Simulation summary

Crystal, Space group, Functional, Remark, Result
cesium lithium lead bromide Cs2Li2PbBr6, "C2/m, #12", r2SCAN+rVV10, -, volume of the unit cell 796.4 Å³; number of atoms in the cell 22; volume per atom 36.20 Å³
NbTiSiC, "P-3m1, #164", r2SCAN meta-GGA, -, volume of the conventional unit cell (8 atoms) 107.2 Å³
nickel tungsten oxide NiWO4, "P2/c, #13", DFT (PBEsol), -, unit-cell volume (12 atoms) 124.4 Å³; volume per atom 10.37 Å³
gallium tantalum selenide Ga2TaSe5, "P-1, #2", r2SCAN+rVV10, -, unit cell volume 772.2 Å³; number of formula units Z 4
ScInP2, P4/mmm, SevenNet-l3i5 (machine-learned potential), -, unit cell volume (4 atoms) 80.79 Å³; volume per atom 20.20 Å³
Li2BaSiS3Se, "P1, #1", DFT (PBEsol), doubtful: it relaxed to a cell whose proportions differ from the given one's by over 8%, unit cell volume 177.9 Å³; number of atoms in the cell 8; volume per atom 22.24 Å³
Mg6LaHf intermetallic, "P4/mmm, #123", r2SCAN-L, -, unit cell volume 188.2 Å³; number of atoms in the cell 8
platinum zinc cobalt oxide Pt2ZnCoO4, "P2/m, #10", DFT (PBEsol), -, cell volume V (8 atoms) 85.15 Å³